[r²SCAN+rVV10] Co2NbMoS6 (C2/m, no. 12) (remark: the magnetic order is undecided): maximum atomic magnetic moment μ_max = 1.96 Bohr magnetons, spontaneous magnetization = 0.03 T, modulus of the electron spin polarization P(E_F) = 73 %, energy of the lowest non-ferromagnetic order relative to the ferromagnetic state = -19 meV per magnetic atom
[r²SCAN+U] Sr3MnO5 (C2/c, no. 15) (remark: the magnetic order is undecided): maximum atomic magnetic moment μ_max = 2.70 Bohr magnetons, spontaneous magnetization = 0.09 T, energy of the lowest non-ferromagnetic order relative to the ferromagnetic state = -4 meV per magnetic atom
[r²SCAN] Mn2ZnN (Cmcm): maximum atomic magnetic moment μ_max = 3.05 Bohr magnetons, spontaneous magnetization = 0.00 T, modulus of the electron spin polarization P(E_F) = 0.00 %, energy of the lowest non-ferromagnetic order relative to the ferromagnetic state = -248 meV per magnetic atom
[r²SCAN+rVV10] FeIn2Se3S (P1, no. 1): maximum atomic magnetic moment μ_max = 3.29 Bohr magnetons, spontaneous magnetization = 0.00 T, energy of the lowest non-ferromagnetic order relative to the ferromagnetic state = -6 meV per magnetic atom
[r²SCAN+U+rVV10] CoSnO4 (R-3m, no. 166) (remark: the magnetic order is undecided): maximum atomic magnetic moment μ_max = 1.54 Bohr magnetons, spontaneous magnetization = 0.17 T, energy of the lowest non-ferromagnetic order relative to the ferromagnetic state = 0.0 meV per magnetic atom
[r²SCAN] Ta8Fe (I4/mmm, no. 139) (remark: the magnetic order is undecided): maximum atomic magnetic moment μ_max = 1.81 Bohr magnetons, spontaneous magnetization = 0.00 T, modulus of the electron spin polarization P(E_F) = 0.00 %, energy of the lowest non-ferromagnetic order relative to the ferromagnetic state = -2 meV per magnetic atom
[r²SCAN+U] NiTiMoO6 (Pbcn): maximum atomic magnetic moment μ_max = 1.69 Bohr magnetons, spontaneous magnetization = 0.00 T, energy of the lowest non-ferromagnetic order relative to the ferromagnetic state = -5 meV per magnetic atom
[r²SCAN+U] YNiNbO5 (P-1, no. 2): maximum atomic magnetic moment μ_max = 1.66 Bohr magnetons, spontaneous magnetization = 0.00 T, energy of the lowest non-ferromagnetic order relative to the ferromagnetic state = -47 meV per magnetic atom
[r²SCAN] LiFeIr2 (Fm-3m): maximum atomic magnetic moment μ_max = 3.20 Bohr magnetons, spontaneous magnetization = 0.00 T, modulus of the electron spin polarization P(E_F) = 0.00 %, energy of the lowest non-ferromagnetic order relative to the ferromagnetic state = -105 meV per magnetic atom
[r²SCAN+U] Ni11NbO8(BO3)4 (C2/c, no. 15) (remark: the magnetic order is undecided): maximum atomic magnetic moment μ_max = 1.70 Bohr magnetons, spontaneous magnetization = 0.03 T, energy of the lowest non-ferromagnetic order relative to the ferromagnetic state = -4 meV per magnetic atom
[r²SCAN] Ni3Pd13Te2 (C2/m, no. 12) (remark: the magnetic order is undecided): maximum atomic magnetic moment μ_max = 1.17 Bohr magnetons, spontaneous magnetization = 0.19 T, modulus of the electron spin polarization P(E_F) = 15 %, energy of the lowest non-ferromagnetic order relative to the ferromagnetic state = 1 meV per magnetic atom
[r²SCAN+U] CaNiIn2O5 (C2/m): maximum atomic magnetic moment μ_max = 1.67 Bohr magnetons, spontaneous magnetization = 0.00 T, energy of the lowest non-ferromagnetic order relative to the ferromagnetic state = -70 meV per magnetic atom
[r²SCAN] Sr2CoO4 (I4/mmm, no. 139) (remark: the magnetic order is undecided): maximum atomic magnetic moment μ_max = 1.69 Bohr magnetons, spontaneous magnetization = 0.26 T, modulus of the electron spin polarization P(E_F) = 66 %, energy of the lowest non-ferromagnetic order relative to the ferromagnetic state = 0.0 meV per magnetic atom
[r²SCAN+rVV10] Pr2PdGeRu2O12 (P312, no. 149) (remark: 4f moments left out): maximum atomic magnetic moment μ_max = 1.57 Bohr magnetons, spontaneous magnetization = 0.00 T, energy of the lowest non-ferromagnetic order relative to the ferromagnetic state = -15 meV per magnetic atom
[r²SCAN] HfZr2Co9 (R-3m, no. 166): maximum atomic magnetic moment μ_max = 1.64 Bohr magnetons, spontaneous magnetization = 0.80 T, modulus of the electron spin polarization P(E_F) = 47 %, energy of the lowest non-ferromagnetic order relative to the ferromagnetic state = 32 meV per magnetic atom
[r²SCAN] V7In (I4/mmm, no. 139): maximum atomic magnetic moment μ_max = 1.63 Bohr magnetons, spontaneous magnetization = 0.00 T, modulus of the electron spin polarization P(E_F) = 0.00 %, energy of the lowest non-ferromagnetic order relative to the ferromagnetic state = -67 meV per magnetic atom
[vdW-DF-cx] Fe5B2 (C2/c, no. 15): maximum atomic magnetic moment μ_max = 2.13 Bohr magnetons, spontaneous magnetization = 1.68 T, modulus of the electron spin polarization P(E_F) = 31 %, energy of the lowest non-ferromagnetic order relative to the ferromagnetic state = 71 meV per magnetic atom
[r²SCAN+U] Na2FeAlSi4O12 (C2, no. 5): maximum atomic magnetic moment μ_max = 3.99 Bohr magnetons, spontaneous magnetization = 0.00 T, energy of the lowest non-ferromagnetic order relative to the ferromagnetic state = -4 meV per magnetic atom
[r²SCAN] CaMnC (P4_2/nnm, no. 134): maximum atomic magnetic moment μ_max = 2.97 Bohr magnetons, spontaneous magnetization = 0.00 T, modulus of the electron spin polarization P(E_F) = 0.00 %, energy of the lowest non-ferromagnetic order relative to the ferromagnetic state = -130 meV per magnetic atom
[r²SCAN] NaPt3O6 (Cmmm, no. 65) (remark: the magnetic order is undecided): maximum atomic magnetic moment μ_max = 0.19 Bohr magnetons, spontaneous magnetization = 0.06 T, modulus of the electron spin polarization P(E_F) = 51 %, energy of the lowest non-ferromagnetic order relative to the ferromagnetic state = 0.0 meV per magnetic atom
[r²SCAN] Mn2AlGe2 (Cmmm, no. 65): maximum atomic magnetic moment μ_max = 3.95 Bohr magnetons, spontaneous magnetization = 0.00 T, modulus of the electron spin polarization P(E_F) = 0.00 %, energy of the lowest non-ferromagnetic order relative to the ferromagnetic state = -72 meV per magnetic atom
[r²SCAN+U] BaCoPtO4 (P-1, no. 2) (remark: the magnetic order is undecided): maximum atomic magnetic moment μ_max = 1.78 Bohr magnetons, spontaneous magnetization = 0.00 T, energy of the lowest non-ferromagnetic order relative to the ferromagnetic state = -1 meV per magnetic atom
[r²SCAN+rVV10] V2SiSe5 (C2/m, no. 12) (remark: the magnetic order is undecided): maximum atomic magnetic moment μ_max = 2.05 Bohr magnetons, spontaneous magnetization = 0.26 T, modulus of the electron spin polarization P(E_F) = 90 %, energy of the lowest non-ferromagnetic order relative to the ferromagnetic state = 0.0 meV per magnetic atom
[r²SCAN] Ba4CoS5 (P4/mmm, no. 123): maximum atomic magnetic moment μ_max = 1.11 Bohr magnetons, spontaneous magnetization = 0.00 T